Simulation summary

| formula | space group | theory | result | expt. |
|---|---|---|---|---|
| LaY2Ag4Sn4 | Immm | r2SCAN | E_hull 0.0 meV/atom; crystal binding energy relative to isolated atoms 3.92 eV per atom; DOS(E_F) 0.22 per eV per atom; band value of the electronic specific heat coefficient 5.7 mJ/(mol K²); crystallographic density D_x 7.72 g cm⁻³; formation energy per atom including spin-orbit coupling -0.584 eV per atom | - |
| Ca4Ag3Si | R-3m | r2SCAN | E_hull 39 meV/atom; crystal binding energy relative to isolated atoms 3.05 eV per atom; DOS(E_F) 0.44 per eV per atom; band value of the electronic specific heat coefficient 8.32 mJ/(mol K²); crystallographic density D_x 4.35 g cm⁻³ | - |
| Fe2EuSi2 | I4/mmm, No. 139 | r2SCAN | E_hull 32 meV/atom; crystal binding energy relative to isolated atoms 4.55 eV per atom; DOS(E_F) 0.67 per eV per atom; band value of the electronic specific heat coefficient 7.85 mJ/(mol K²); crystallographic density D_x 6.51 g cm⁻³ | - |
| In2Hg2Cl3 | P-1, No. 2 | r2SCAN+rVV10 | E_hull 110 meV/atom; crystal binding energy relative to isolated atoms 2.28 eV per atom; DOS(E_F) 0.27 per eV per atom; band value of the electronic specific heat coefficient 4.41 mJ/(mol K²); crystallographic density D_x 6.14 g cm⁻³; formation energy per atom including spin-orbit coupling -0.742 eV per atom | - |
| Cr9Ru4 | R-3m | r2SCAN | E_hull 278 meV/atom; crystal binding energy relative to isolated atoms 4.07 eV per atom; DOS(E_F) 1.00 per eV per atom; band value of the electronic specific heat coefficient 30.7 mJ/(mol K²); crystallographic density D_x 9.02 g cm⁻³ | - |
| Y2Pt4InGe3 | P-4m2 | r2SCAN | E_hull 60 meV/atom; crystal binding energy relative to isolated atoms 5.42 eV per atom; DOS(E_F) 0.53 per eV per atom; band value of the electronic specific heat coefficient 12.4 mJ/(mol K²); crystallographic density D_x 11.27 g cm⁻³; formation energy per atom including spin-orbit coupling -0.901 eV per atom | - |
| V2Cr4Si5 | Ibam | r2SCAN | E_hull 3 meV/atom; crystal binding energy relative to isolated atoms 4.59 eV per atom; DOS(E_F) 0.56 per eV per atom; band value of the electronic specific heat coefficient 14.6 mJ/(mol K²); crystallographic density D_x 5.58 g cm⁻³ | - |
| Co6Fe6Y2P7 | P-6, No. 174 | r2SCAN | E_hull 22 meV/atom; crystal binding energy relative to isolated atoms 4.87 eV per atom; DOS(E_F) 0.39 per eV per atom; band value of the electronic specific heat coefficient 19.3 mJ/(mol K²); crystallographic density D_x 7.14 g cm⁻³ | - |
| SrCaMg2Ag4 | R-3m | r2SCAN | E_hull 35 meV/atom; crystal binding energy relative to isolated atoms 2.57 eV per atom; DOS(E_F) 0.46 per eV per atom; band value of the electronic specific heat coefficient 8.64 mJ/(mol K²); crystallographic density D_x 5.11 g cm⁻³ | - |
| Bi3Sn2La | Pmc21, No. 26 | r2SCAN+rVV10 | E_hull 85 meV/atom; crystal binding energy relative to isolated atoms 3.49 eV per atom; DOS(E_F) 0.23 per eV per atom; band value of the electronic specific heat coefficient 3.18 mJ/(mol K²); crystallographic density D_x 8.55 g cm⁻³; formation energy per atom including spin-orbit coupling -0.358 eV per atom | - |
| Pd9FeTe2 | P4/mmm, No. 123 | r2SCAN | E_hull 83 meV/atom; crystal binding energy relative to isolated atoms 4.00 eV per atom; DOS(E_F) 0.78 per eV per atom; band value of the electronic specific heat coefficient 22.2 mJ/(mol K²); crystallographic density D_x 11 g cm⁻³; formation energy per atom including spin-orbit coupling -0.150 eV per atom | - |
| Ba2LaAu | P4mm | r2SCAN | E_hull 74 meV/atom; crystal binding energy relative to isolated atoms 3.24 eV per atom; DOS(E_F) 0.86 per eV per atom; band value of the electronic specific heat coefficient 8.12 mJ/(mol K²); crystallographic density D_x 5.88 g cm⁻³; formation energy per atom including spin-orbit coupling -0.390 eV per atom | - |
| Yb2O2Te | P-3m1, No. 164 | r2SCAN | E_hull 18 meV/atom; crystal binding energy relative to isolated atoms 5.24 eV per atom; DOS(E_F) 1.81 per eV per atom; band value of the electronic specific heat coefficient 21.35 mJ/(mol K²); crystallographic density D_x 9.00 g cm⁻³; formation energy per atom including spin-orbit coupling -2.853 eV per atom | - |
| Sc5Se8 | C2/m, No. 12 | r2SCAN+rVV10 | E_hull 78 meV/atom; crystal binding energy relative to isolated atoms 5.11 eV per atom; DOS(E_F) 0.36 per eV per atom; band value of the electronic specific heat coefficient 10.9 mJ/(mol K²); crystallographic density D_x 4.47 g cm⁻³ | - |
| Ti2SnC MAX phase | P63/mmc | r2SCAN | E_hull 0.0 meV/atom; crystal binding energy relative to isolated atoms 5.86 eV per atom; DOS(E_F) 0.43 per eV per atom; band value of the electronic specific heat coefficient 4.08 mJ/(mol K²); crystallographic density D_x 6.32 g cm⁻³; formation energy per atom including spin-orbit coupling -0.801 eV per atom | density 6.36 g/cm³ (211 MAX phase, theoretical density from lattice parameters) |
| AlGa2Ag4 | P-1, No. 2 | r2SCAN | E_hull 70 meV/atom; crystal binding energy relative to isolated atoms 2.94 eV per atom; DOS(E_F) 0.25 per eV per atom; band value of the electronic specific heat coefficient 4.20 mJ/(mol K²); crystallographic density D_x 8.46 g cm⁻³ | - |
| TaP4 | C2/c, No. 15 | r2SCAN | E_hull 75 meV/atom; crystal binding energy relative to isolated atoms 4.68 eV per atom; DOS(E_F) 0.34 per eV per atom; band value of the electronic specific heat coefficient 3.95 mJ/(mol K²); crystallographic density D_x 5.86 g cm⁻³; formation energy per atom including spin-orbit coupling -0.375 eV per atom | - |
| Ti2MoCo6Ni3 | R3m | r2SCAN | E_hull 73 meV/atom; crystal binding energy relative to isolated atoms 4.93 eV per atom; DOS(E_F) 0.50 per eV per atom; band value of the electronic specific heat coefficient 14.2 mJ/(mol K²); crystallographic density D_x 8.77 g cm⁻³ | - |
| PtTa8 | I4/mmm, No. 139 | r2SCAN | E_hull 14 meV/atom; crystal binding energy relative to isolated atoms 7.92 eV per atom; DOS(E_F) 0.65 per eV per atom; band value of the electronic specific heat coefficient 13.86 mJ/(mol K²); crystallographic density D_x 17.22 g cm⁻³; formation energy per atom including spin-orbit coupling -0.218 eV per atom | - |
| Nb2NiS4 | C2/m | r2SCAN | E_hull 88 meV/atom; crystal binding energy relative to isolated atoms 5.24 eV per atom; DOS(E_F) 0.49 per eV per atom; band value of the electronic specific heat coefficient 7.98 mJ/(mol K²); crystallographic density D_x 5.25 g cm⁻³ | - |
| CuTeSe3 | P-1, No. 2 | r2SCAN+rVV10 | E_hull 139 meV/atom; crystal binding energy relative to isolated atoms 2.90 eV per atom; DOS(E_F) 0.36 per eV per atom; band value of the electronic specific heat coefficient 4.20 mJ/(mol K²); crystallographic density D_x 5.24 g cm⁻³; formation energy per atom including spin-orbit coupling 0.045 eV per atom | - |
| IrLa6Se3S2 | C2/m, No. 12 | r2SCAN+rVV10 | E_hull 7 meV/atom; crystal binding energy relative to isolated atoms 6.02 eV per atom; DOS(E_F) 0.52 per eV per atom; band value of the electronic specific heat coefficient 14.8 mJ/(mol K²); crystallographic density D_x 6.77 g cm⁻³; formation energy per atom including spin-orbit coupling -2.080 eV per atom | - |
| AlCu5Pt6 | Cmmm, No. 65 | r2SCAN | E_hull 4 meV/atom; crystal binding energy relative to isolated atoms 5.14 eV per atom; DOS(E_F) 0.40 per eV per atom; band value of the electronic specific heat coefficient 11.4 mJ/(mol K²); crystallographic density D_x 15.48 g cm⁻³; formation energy per atom including spin-orbit coupling -0.356 eV per atom | - |
| SrMgGa2Al2 | P-3m1 | r2SCAN | E_hull 81 meV/atom; crystal binding energy relative to isolated atoms 3.01 eV per atom; DOS(E_F) 0.45 per eV per atom; band value of the electronic specific heat coefficient 6.30 mJ/(mol K²); crystallographic density D_x 3.91 g cm⁻³ | - |